orthorhombic MgB2C2 (Imm2, No. 44) / r²SCAN / V/N 9.4 A^3/atom
hexagonal MoTiN2 (P-6m2, No. 187) / DFT-LDA / V/N 9.4 A^3/atom